Calculated properties

SevenNet-l3i5 (machine-learned potential) predicts that a (101)-oriented surface of tetragonal Hf2MnB2 (P4/mbm) (7.3 Å film) has a surface energy of 2.92 J/m².

r2SCAN predicts that a (110)-oriented surface of C15 HfCr2 (top layer Cr, then HfCr) has a work function of 3.75 eV.

r2SCAN + spin-orbit coupling predicts that electrons in CaB2C2 (I4/mcm) (remark: The undoped crystal's own electrons and holes change the coefficient by 10 μV/K or more up to 10¹⁸ per cm³ at 600 K and up to 10¹⁹ at 900 K, and the second set's often at heavier doping and lower temperature too. Those values hang on the gap, and on giving electrons and holes the same relaxation time. r2SCAN usually makes a gap too narrow. HSE06 gives these bands a gap of 0.98 eV) has a Seebeck coefficient at 600 K (doping 1e+18 per cm³) of -545 μV/K, a Seebeck coefficient at 600 K (doping 1e+19 per cm³) of -400 μV/K, a Seebeck coefficient at 600 K (doping 1e+20 per cm³) of -210 μV/K and a Seebeck coefficient at 600 K (doping 1e+21 per cm³) of -78 μV/K.

PBEsol predicts that tetragonal ScCdIn2 (P4/mmm) has a volume of 21.1 Å³ per atom.

r2SCAN gives orthorhombic HfZr2Rh2PdAl3 (Amm2) a mean Bader basin volume (Hf) of 14.1 Å³, a mean Bader basin volume (Zr) of 14.1 Å³, a mean Bader basin volume (Rh) of 26.1 Å³, a mean Bader basin volume (Pd) of 28.3 Å³ and a mean Bader basin volume (Al) of 10.7 Å³.

r2SCAN gives orthorhombic La6CuAg5 (Cmmm) a plasma frequency of 4.37 eV, a rms Fermi velocity of 5.31 ×10⁵ m/s, a resistivity times mean free path of 14.1 ×10⁻¹⁶ Ω m², a lowest plasma frequency of 4.17 eV, a highest plasma frequency of 4.57 eV and a resistivity times mean free path along best axis of 12.8 ×10⁻¹⁶ Ω m².

r2SCAN+D4 gives 1T-rhodium ditelluride an exfoliation energy of 42.6 meV/Å² and an exfoliation energy without the dispersion term of 25.2 meV/Å².

r2SCAN gives triclinic BaCu(SeO4)2 (P-1) a shear modulus of 26.9 GPa, a Young's modulus of 68.5 GPa, a Poisson ratio of 0.27, a density of 4.88 g/cm³, a hydrostatic bulk modulus of 45.7 GPa and a universal anisotropy index of 1.4.

r2SCAN predicts that rhombohedral Gd6PoO12 (R-3) has a distance to the next valence band of its spin of 0.02 eV.

r2SCAN gives rhombohedral Hf2ZrB4C (R-3m) a density of 9.77 g/cm³, an energy above competing phases of 26 meV/atom, a cohesive energy of 7.39 eV/atom and a states at Fermi level of 0.10 per eV per atom.

r2SCAN+rVV10 predicts that TiB2(0001) [P6/mmm]/Cs2GeF6(111) [Fm-3m] has a shortest distance across of 1.87 Å and an interface dipole of 3.49 eV.

r2SCAN predicts that a (11-20)-oriented surface of trigonal Rb2NaIrCl6 (P-3m1) (10.5 Å film) has a surface ionization energy of 5.62 eV.

r2SCAN predicts that monoclinic LaIrZn11 (C2/m) has a width of hyperbolic range of 0.00 eV and a mean interband ε2 from 800 to 2500 nm of 55.

HSE06 predicts that orthorhombic Li2MgHgF8 (Cmmm) has a computed band gap of 1.45 eV.

r2SCAN gives tetragonal Cr4Ir5Zn (P4/mmm) (remark: metallic, and in good metals electrons carry most of the heat) a bulk over shear modulus of 1.86, a longitudinal sound speed of 5.10 km/s, a transverse sound speed of 2.85 km/s, a mean sound speed of 3.17 km/s, a Debye temperature of 396 K and a minimum lattice thermal conductivity of 1.1 W/(m K).

PBEsol gives trigonal Ni4In3Sn2Sb (P3m1) a volume of 18.3 Å³ per atom.

r2SCAN+rVV10 predicts that orthorhombic Ba3Rh (Cmcm) has a plasma frequency of 2.13 eV, a rms Fermi velocity of 3.19 ×10⁵ m/s, a resistivity times mean free path of 37.3 ×10⁻¹⁶ Ω m², a lowest plasma frequency of 1.76 eV, a highest plasma frequency of 2.51 eV and a resistivity times mean free path along best axis of 27.3 ×10⁻¹⁶ Ω m².

r2SCAN predicts that Sr2InSn2 (C2/m) has a bulk modulus of 37 GPa.

PBEsol gives Al5P2As3 (Imm2) a formation energy of -0.49 eV per atom.

r2SCAN+rVV10 with HSE06 band edges predicts that SrCaSn(001) [Pnma] deposited on CaCO3(10-14) [R-3c] has a valence offset (film less substrate) of 5.99 eV and a conduction offset (film less substrate) of -0.527 eV.

r2SCAN+rVV10 gives monoclinic KCa2BiCl8 (P2/m) a quadrupole coupling size (Ca) of 1.09 MHz, a highest NQR line (Ca) of 0.213 MHz, a field gradient Vzz (Bi) of 14.7 ×10²¹ V/m², a field gradient's asymmetry (Bi) of 0.24, a quadrupole coupling size (Bi) of 150 MHz and a highest NQR line (Bi) of 24.9 MHz.

r2SCAN predicts that trigonal Mg3Rh2H12 (P-3) has a bulk modulus of 50 GPa.

r2SCAN gives rhombohedral Sr3Ga2O6 (R-3) a net magnetic moment of 0.00 μB per atom.

PBEsol gives a neutral vacant Sb site (VSb) (site 3 of 3) in monoclinic In8P3As2Sb3 (Cm) (48-atom cell, from the pure elements) a formation energy of 1.52 eV.